Simulation summary

[r2SCAN shifted to the HSE06 gap] Li6Zn3(BO3)4 in P-1, #2: long-wavelength index of refraction = 1.62, clamped-ion dielectric permittivity ε(∞) = 2.62, real refractive index (589 nm) = 1.63, Δn(λ → ∞) = 0.067, birefringence (λ = 589 nm) = 0.070, Abbe number = 63
[r2SCAN] LaPt2GeSb in P21/m, #11: interband ε2 at 3 eV = 11, interband ε2 at 5 eV = 8.2
[r2SCAN] high-temperature hexagonal BaAl2O4, Al 2p, reference: aluminium, in space group 225: binding energy relative to the valence band maximum = 71.08 eV, binding energy shift ΔEB = -1.62 eV, initial-state component of the XPS chemical shift = -4.29 eV, relaxation contribution to the binding energy shift = 2.67 eV
[r2SCAN with HSE06 band edges] Ga2GeO5 in Cmcm, #63, Mg incorporated on the Ga sublattice (Mg_Ga) (remark: further charges may be stable): (0/-) charge transition level above the VBM = 1.39 eV, (0/-) charge transition level below the CBM = 3.16 eV
[r2SCAN] Li2C2O4 in P21/c, #14: shear modulus = 31 GPa, E = 79 GPa
[r2SCAN+rVV10] orthorhombic LaRh(010) on top of cubic RbCaF3(100) (remark: this method failed a lab check: work of separation): work of separation W_sep = 0.690 J m-2
[r2SCAN] Cs2NiFe(CN)6 in Fm-3m, #225: max. phonon frequency = 2198 cm^-1, phonon band center = 529 cm^-1, Debye characteristic temperature from the first moment of the phonon spectrum = 1015 K, maximum phonon gap width Δω_max = 1504 cm^-1, zero-point vibrational energy = 98.4 meV atom⁻¹, specific isochoric heat capacity cv at T = 298 K = 0.529 J/(g K)
[r2SCAN] Pd6AlSe2 in I-4m2, #119: volume = 17.4 Å3/atom